First-principles data

r2SCAN meta-GGA predicts that cubic AgCu7 (space group Fm-3m, no. 225) has a spectral reflectance at 555 nm of 67 % and a reflectance contrast between polarisations at 555 nm of 0 points.